Calculated properties

We ran GGA-PBE on the potassium thorium telluride KTh2Te6 in Amm2, no. 38 and found that its E_f is -1.1 eV per atom.

We ran GGA-PBEsol on the scandium indium nitride ScInN2 in R3m, no. 160 (under biaxial strain of +1.6% in the (0001) plane) and found that its strain along the (0001) plane normal is -1.263 %.

When the sodium aluminum iodide NaAl2I7 in Fdd2, no. 43 is calculated with GGA-PBE, the mean atomic volume is 74 Å³ per atom.

We ran r²SCAN+rVV10 on the (110) facet of thorium diselenide in Fm-3m, no. 225 and found that its surface energy per unit area is 0.7 J m-2.